Simulation summary

## zirconium carbosulfide MAX phase
r2SCAN with the coupling to phonons results
r2SCAN Sommerfeld coefficient: 1.81 mJ/(mol K²)

## trigonal LiB2C2 [P-3m1]
r2SCAN with the coupling to phonons results
r2SCAN Sommerfeld coefficient: 6.04 mJ/(mol K²)

## Hf2Zr3Pt3 [P63/mcm]
r2SCAN with the coupling to phonons results
r2SCAN Sommerfeld coefficient: 27.14 mJ/(mol K²)

## Ra8Hg4Sn3Bi [P4/mmm]
r2SCAN with the coupling to phonons results
r2SCAN Sommerfeld coefficient: 30.15 mJ/(mol K²)